Simulation summary

r²SCAN gives the tantalum niobium iron germanide TaNb4Fe4Ge4 (#87) a shear modulus of 72 GPa and an elastic modulus (E) of 191 GPa. r²SCAN predicts that Ti2VC3 (P-3m1) has a shear modulus of 210 GPa and an elastic modulus (E) of 506 GPa. r²SCAN predicts that SrBi4Ta2O11Te (Pmc21) has a shear modulus of 54 GPa and an elastic modulus (E) of 130 GPa. r2SCAN+U predicts that the lithium lanthanum cobalt oxide LiLa4CoO8 (#65) has a shear modulus of 80.2 GPa, an elastic modulus (E) of 203 GPa, a Poisson ratio of 0.27, a theoretical density of 6.82 g cm⁻³, a bulk modulus (K) of 143 GPa and a universal elastic anisotropy (AU) of 0.11.